compound	space group	system	theory	electronic specific-heat coefficient γ [mJ/(mol K²)]	observed
IrCo2Al	-	(110) film, about 7 Å thick, with Ag for the outermost Al	PBEsol+DMFT	27.164	-
BaVMnP2	I-4m2	-2.25% (001) biaxial strain, out-of-plane dimension fixed	PBEsol+DMFT	25.665	-
delta′-niobium nitride (NbN)	-	-1.6% uniaxial strain parallel to [0001]	PBEsol+DMFT	1.048	unstrained NbN (phase not stated): Sommerfeld coefficient 2.6 mJ/(mol K²) (low-temperature specific heat)
V2MoGe6	C222	-	PBEsol+DMFT	13.806	-